DFT results

We ran DFT (r2SCAN) on ZrLa₃P₅ in P6₃/mcm and found that its average interband dielectric loss factor ε″ over the 800–2500 nm band is 10.